Computed values

| Formula | Space group | Functional | Result |
|---|---|---|---|
| ZnO (zinc(II) oxide) | R3m, no. 160 | PBEsol+D3(BJ) | unit-cell volume (hexagonal axes) 210.6 Å³; number of formula units Z 9 |
| MgZnSe2 | Cm, no. 8 | PBEsol | unit-cell volume 388.0 Å³; number of atoms in the cell 16; volume per atom 24.25 Å³ |